Q: What does LDA give for Cu2ZnGeTe4 in I-4 (+1% biaxial strain in the (110) plane)?
A: The total energy per atom referenced to zero strain is 1.748 meV atom⁻¹ and the half-trace of the in-plane stress tensor (compression negative) is 1.066 GPa.

Task: estimate the PET-MAD-S 1.6 (machine-learned potential) result for Sc4SeTe3 in Cmmm (+2.4% uniaxial strain along [100], other dimensions held).
Answer: total energy per atom referenced to zero strain 4.629 meV atom⁻¹ and stress along the uniaxial loading direction (positive for tension) 2.502 GPa

Q: What does N12 give for open-framework elemental silicon (Si24) (+3.38% shear strain between [010] and [100])?
A: The total energy per atom referenced to zero strain is 3.668 meV atom⁻¹ and the shearing stress is 1.683 GPa.

Task: estimate the PBEsol result for AlGaIn2O6 in Cm (-0.5% biaxial strain in the (010) plane).
Answer: total energy per atom referenced to zero strain 0.654 meV atom⁻¹ and half-trace of the in-plane stress tensor (compression negative) -1.498 GPa

Task: estimate the PBEsol result for Si3Sn in P-4m2 (-1.5% uniaxial strain along [100]).
Answer: total energy per atom referenced to zero strain 2.150 meV atom⁻¹ and stress along the uniaxial loading direction (positive for tension) -1.924 GPa

Task: estimate the PET-OMat-S (machine-learned potential) result for AlB2BaGaO7 in R3 (+2.4% uniaxial strain along [11-20], other dimensions held).
Answer: total energy per atom referenced to zero strain 4.532 meV atom⁻¹ and stress along the uniaxial loading direction (positive for tension) 3.803 GPa

Q: What does r2SCAN+D3(BJ)-ATM give for AsCdPSn in I2_12_12_1 (-2% biaxial strain in the (100) plane)?
A: The total energy per atom referenced to zero strain is 5.480 meV atom⁻¹ and the half-trace of the in-plane stress tensor (compression negative) is -1.683 GPa.

Q: What does r2SCAN give for FeGa2MnNi4 in P4/mmm (+3% uniaxial strain along [001], other dimensions held) (remark: doubtful)?
A: The total energy per atom referenced to zero strain is 6.650 meV atom⁻¹.